Computed values

DFT-r2SCAN run on trigonal BaCu2SnS4 (P3121) finished: M_tot per f.u. = 0.00 μB